compound, space group, system, functional, result
MgCu₄Ge₂, R3̄m, -, r2SCAN meta-GGA, energy of formation 0.0 eV/atom
SrAuCrTe₃, P2₁/m, -, r2SCAN+rVV10, shear modulus 19.5 GPa; Young's modulus 50.8 GPa; Poisson ratio 0.30; density 7.31 g/cm³; hydrostatic bulk modulus 41.1 GPa; universal anisotropy index 2.1
SrNiPaS₃, Cmcm, -, HSE06 hybrid DFT, sizes of the largest moments within atomic spheres (Pa) 0.69 μB
Na3Sc3CrO8, R-3m, -, HSE06 hybrid DFT, theoretical band gap 2.7 eV
Mg₄GeSi, R3̄m, -, HSE06 hybrid DFT, theoretical least direct gap 1.33 eV; density 2.56 g/cm³; energy above competing phases 0 meV/atom
AgPd₂F₆, C2/m, -, r2SCAN shifted to the HSE06 gap, refractive index at long wavelengths 2.10; electronic permittivity 4.40; refractive index at 589 nm 2.14; birefringence at long wavelengths 0.463; birefringence at 589 nm 1.984; onset of direct absorption at 1 per μm 1.69 eV
BaPdSn(001) surface, P2₁/c, "outermost layer BaSn, subsurface Pd", r2SCAN meta-GGA, surface energy 0.9 J/m2
Y3GaSi, Cmmm, -, r2SCAN meta-GGA, energy of formation -0.7 eV/atom
Ba₂V₃O₉(001) surface, P2₁, "outermost layer O, subsurface BaO", r2SCAN meta-GGA, outer atoms move out from slab middle (O) 0.04 Å
MgFeSi2O6, C2/c, -, r2SCAN+U and HSE06, highest polar longitudinal frequency 1138 cm-1
Ti3Fe4As4, Pm, -, HSE06 hybrid DFT, theoretical band gap 0.0 eV
ZnGaAsS, R3m, Ga on Zn's site, r2SCAN with HSE06 band edges, unpaired electrons (charge +1) 0.00; unpaired electrons (charge 0) 1; unpaired electrons (charge -1) 0.00
eta-MgZn₂, P6₃/mmc, -, r2SCAN meta-GGA, rms displacement along one axis at 298 K (Mg) 0.104 Å; rms displacement along one axis at 298 K (Zn) 0.098 Å
Pd₂InSb, P2₁/c, 121Sb Mössbauer resonance, r2SCAN meta-GGA, isomer shift against InSb (Sb) -0.17 mm/s; quadrupole coupling (Sb) 4.10 mm/s; field gradient Vzz (Sb) -9.36 ×10²¹ V/m²; field gradient's asymmetry (Sb) 0.36
MnP-type zirconium monotelluride, Pnma, -, PBEsol with spin–orbit coupling, phonon-limited resistivity at 300 K 73 μΩ cm
TlReOCl₄, C2/m, -, r2SCAN+rVV10, mean electron mass 0.80 m_e
C13H13NO4, P-1, -, r2SCAN+rVV10, hole mass (at 10° from [101]) 28 m_e
Ti₂WRh, P4/mmm, -, r2SCAN meta-GGA, elastic constant (C11) 297 GPa; elastic constant (C12) 190 GPa; elastic constant (C13) 139 GPa; elastic constant (C33) 330 GPa; elastic constant (C44) 85.4 GPa; elastic constant (C66) 84.7 GPa
InBiS₂, R3̄m, -, OFR2, density of states within about 0.2 eV of the Fermi level 0.138 states/eV per atom
BaAu4SnSb2, P4/mmm, 119Sn Mössbauer spectrum, r2SCAN+rVV10, isomer shift against CaSnO3 or SnO2 (Sn) 2.01 mm/s; quadrupole splitting (Sn) -0.09 mm/s
Sr6NiRu2O12, C2/m, 99Ru Mössbauer spectrum, r2SCAN meta-GGA, isomer shift against Ru metal (Ru) 0.05 mm/s; quadrupole coupling (Ru) 0.06 mm/s; field gradient Vzz (Ru) 0.81 ×10²¹ V/m²; field gradient's asymmetry (Ru) 0.89
K4InNp3S8, R-3m, -, r2SCAN+rVV10, "sizes of spin moments (with spin-orbit coupling, Np) 3.46 μB; net spin moment (with spin-orbit coupling) 11.50 μB per formula unit"
AlGeTe₃, P3̄1m, holes, HSE06 with spin–orbit coupling, Seebeck coefficient at 900 K (doping 1e+18 per cm³) 679 μV/K; Seebeck coefficient at 900 K (doping 1e+19 per cm³) 483 μV/K; Seebeck coefficient at 900 K (doping 1e+20 per cm³) 298 μV/K; Seebeck coefficient at 900 K (doping 1e+21 per cm³) 152 μV/K
barium manganese arsenide (BaMn₂As₂), I4/mmm, -, r2SCAN meta-GGA, field gradient Vzz (Ba) -3.21 ×10²¹ V/m²; field gradient's asymmetry (Ba) 0.00; quadrupole coupling size (Ba) 18.3 MHz; highest NQR line (Ba) 9.15 MHz; field gradient Vzz (Mn) 2.22 ×10²¹ V/m²; field gradient's asymmetry (Mn) 0.00